Calculated properties

Compound, Symmetry, Method, Edge ratio ν_high/ν_low of the lowest-lying vibrational band gap predicted by an ML potential (1 for a gapless spectrum), Zero-point energy from a machine-learned potential [meV atom⁻¹], Vibrational contribution to the entropy at T = 298 K (ML potential) [J/(mol K)]
K2CdGeS4, I-42m, "a learned potential, harmonic, on a structure that the potential relaxed and DFT didn't", 1.16, 35.0, 265.6